[r2SCAN+rVV10] C₁₈H₁₀Cl₄N₂ in P1̄, #2: electron band mass = 3.00 m_e